Calculated properties

orthorhombic Pt1 Sb1 Y2 (Amm2) was studied in r2SCAN+rVV10, where its reflectance at 450 nm equals 50 %, its reflectance at 550 nm equals 43 %, its reflectance at 633 nm equals 45 % and its reflectance at 650 nm equals 44 %.